r2SCAN gives Zn24InGa23O24N24 (Cm, no. 8) a total magnetic moment of 0.00 μB/formula unit. r2SCAN+rVV10 predicts that Rb2Eu2Po2O (I4/mmm, no. 139) (remark: the magnetic order is undecided) has a magnetic moment of 14.0 μB per formula unit. PBEsol gives CaCu2Be3 intermetallic (P6/mmm, no. 191) a total magnetic moment of 0.00 μB per formula unit. r2SCAN gives YHf4N5 (yttrium hafnium nitride) (P63/mmc, no. 194) a magnetic moment of 0.00 μB per formula unit. r2SCAN+U predicts that lithium nickel oxide (LiNiO2) (P21/c, no. 14) has a total spin moment of 0.00 μB per formula unit. r2SCAN gives Li3Ni3In2 intermetallic (Pn-3m, no. 224) a net moment of 0.00 μB per formula unit. r2SCAN+rVV10 gives SrLaSbS4 (Pnma, no. 62) a magnetic moment of 0.00 μB/formula unit. r2SCAN+rVV10 gives Co5Al2Te3 (cobalt aluminum telluride) (P4/nmm, no. 129) a net moment of 0.00 μB/formula unit. r2SCAN predicts that Y3Ge3Si2 (P-62m, no. 189) has a total spin moment of 0.00 μB per formula unit. vdW-DF-cx predicts that Mg3O(OH)4 (P-3m1, no. 164) has a net moment of 0.00 μB/formula unit. PBEsol gives NaVWO6 (P3) a magnetic moment per formula unit of 0.00 μB. rev-vdW-DF2 predicts that paramelaconite (Cu4O3) (remark: in its own antiferromagnetic order) has a total spin moment of 0.00 μB per formula unit. r2SCAN predicts that Zr3Ni12Ga (P4/mmm) has a net magnetic moment per formula unit of 0.24 μB. PBE predicts that U9Si2C8 (I4/mmm, no. 139) has a magnetic moment per formula unit of 1.43 μB. r2SCAN predicts that tetragonal Nb3Si has a magnetic moment of 0.00 μB/formula unit. r2SCAN predicts that KV4O10 (potassium vanadium oxide) (Cmcm, no. 63) has a net moment of 0.00 μB/formula unit. r2SCAN+rVV10 gives Sr6In2NF (Fm-3m, no. 225) a magnetic moment per formula unit of 0.00 μB. r2SCAN predicts that Sc8Zr4ReCo2InSi2 (Immm) has a total magnetic moment of 0.00 μB per formula unit. r2SCAN+rVV10 gives SrGe2 (P63/mmc) a net moment per formula unit of 0.00 μB. HSE06 predicts that BeSiAsP (I212121, no. 24) has a magnetic moment of 0.00 μB/formula unit. r2SCAN gives τ-Hf2Co21B6 a net magnetic moment of 27.54 μB/formula unit. r2SCAN predicts that Ba2SrPd2 (R-3m) has a total magnetic moment per formula unit of 0.00 μB. r2SCAN predicts that MnFe2Ge3 (Cmmm) has a total magnetic moment of 0.00 μB/formula unit. r2SCAN+rVV10 predicts that CsPa3O2N4 (P4/mmm) has a magnetic moment per formula unit of 0.00 μB. r2SCAN gives OsO2Cl (P4/mmm) a net magnetic moment per formula unit of 0.00 μB. r2SCAN gives CoNi2Os2Pt4 intermetallic (I4/mmm, no. 139) (remark: the magnetic order is undecided) a net magnetic moment per formula unit of 4.93 μB. MS-PBEl predicts that VHf2SSe5 (Cm, no. 8) (remark: another spin order may be lower) has a magnetic moment of 1.10 μB per formula unit. r2SCAN gives Cu2OI (I-42d, no. 122) a total magnetic moment of 1.0 μB/formula unit. r2SCAN+rVV10 predicts that Cd2In8SnSe3S13 (R3m, no. 160) has a magnetic moment per formula unit of 0.00 μB. MS-B86bl predicts that V2Mn3Al intermetallic (Cmmm, no. 65) (remark: doubtful) has a net moment per formula unit of 3.98 μB. WC predicts that CoNi3Pt4 intermetallic (I4/mmm, no. 139) has a net moment of 5.48 μB/formula unit. r2SCAN predicts that Y2In intermetallic (Pnma, no. 62) has a magnetic moment of 0.9 μB per formula unit.